Simulation summary

ZnI2 in I-42d; r2SCAN, static, by perturbation theory; static Kurtz–Perry effective NLO coefficient dKP: 9.11 pm/V; max. static d_eff (all polarizations parallel): 12.44 pm/V